| formula | symmetry | method | result |
|---|---|---|---|
| MgHfIrGa | F-43m | PBEsol | conventional cell volume 263.6 Å³; number of formula units Z 4 |
| Cl | I4/mmm | vdW-DF2 | conventional cell volume 50.59 Å³; number of atoms in the cell 2 |